DFT results

Within r2SCAN, copper oxoselenite-II is found to have a volume of 12.6 Å³/atom. Sc2IrAgGa4 (Amm2) was studied in r2SCAN, where its states at the Fermi level per eV per atom of its element (Sc 3d) equals 0.72, its states at the Fermi level per eV per atom of its element (Ir 5d) equals 0.40, its states at the Fermi level per eV per atom of its element (Ag 4d) equals 0.060, its states at the Fermi level per eV per atom of its element (Ga 4s) equals 0.022 and its states at the Fermi level per eV per atom of its element (Ga 4p) equals 0.24. Nitrogen replacing sulfur in zinc blende magnesium sulphide was studied in r2SCAN, against HSE06's band edges, where its defect's donor level, below the conduction-band bottom equals 3.94 eV, its defect's acceptor level, above the valence-band top equals 1.37 eV, its defect's deepest level, from the nearer band edge equals 1.37 eV, its peak of the defect's emission equals 2.25 eV and its defect's classical barrier to capture equals 1.39 eV. CdSnAsP (I212121) (at 300 K) was studied in r2SCAN+rVV10, where its lattice thermal conductivity equals 11 W/(m K), its isotopically pure lattice thermal conductivity equals 11 W/(m K), its lattice thermal conductivity in 100 nm grains equals 3.6 W/(m K), its lattice thermal diffusivity equals 7.3 mm²/s, its isochoric heat capacity equals 1.45 MJ/(m³ K) and its heat capacity weighted anharmonic linewidth percent of frequency equals 1.0. Within r2SCAN, MgAs2 (I4122) (at 300 K) is found to have a lattice thermal conductivity (a) of 6.3 W/(m K), a lattice thermal conductivity (b) of 6.3 W/(m K) and a lattice thermal conductivity (c) of 9.2 W/(m K). Within r2SCAN, Sc5Si2Se2 (Cmce) is found to have an electrons per atom (filled shells, Sc 3d) of 2.0, a band centre from the Fermi level (filled shells, Sc 3d) of -2.23 eV, an electrons per atom (filled shells, Si 3p) of 3.3, a band centre from the Fermi level (filled shells, Si 3p) of -2.93 eV, an electrons per atom (filled shells, Se 4p) of 4.7 and a band centre from the Fermi level (filled shells, Se 4p) of -5.00 eV. Within r2SCAN, Ti5FeCo4 (P4/mmm) is found to have a nearest neighbours (Ti–Co) of 2.57 Å and a nearest neighbours (Ti–Fe) of 2.57 Å. The hydrogen interstitial in SrCu2O2 (I41/amd) was studied in r2SCAN with HSE06 band edges, where its zero phonon line (hole capture at charge 0) equals 1.83 eV, its relaxation energy (hole capture at charge 0) equals 0.93 eV, its emission peak if radiative (hole capture at charge 0) equals 0.89 eV and its emission width at 300 K (hole capture at charge 0) equals 0.56 eV. Ba2Pd4SbBi3 (C222) was studied in PBEsol, where its density of states within about 0.4 eV of the Fermi level equals 0.521 states/eV per atom. Within r2SCAN, CrAgAl2 (P4/mmm) is found to have a volume of 15.1 Å³/atom. Ca2PbSnS4 (P2/m) was studied in r2SCAN shifted to the HSE06 gap, where its refractive index at 589 nm (along a) equals 2.96, its refractive index at 589 nm (along b) equals 2.96 and its refractive index at 589 nm (perpendicular to the ab plane) equals 3.02. Within r2SCAN, Ca2Pt5Cu2In (P4/mbm) is found to have a states at the Fermi level of 0.39 per eV per atom. Within r2SCAN, BaScMgPt2 (I-4m2) is found to have a volume of 23.5 Å³/atom. CsInTe2 (I-4m2) was studied in PBEsol, where its lowest optical phonon at the zone centre (negative if imaginary) equals 47.07 cm⁻¹. Within r2SCAN with HSE06 band edges, nitrogen replacing oxygen in Zn2OS (I-42d) is found to have an emission width at 300 K (electron capture at charge 0) of 0.32 eV. Within diffusion Monte Carlo on cohesion (with LDA's fixed nodes), Ca2P2S6 (P21/c) is found to have a cohesive energy by diffusion Monte Carlo of 4.00 eV per atom.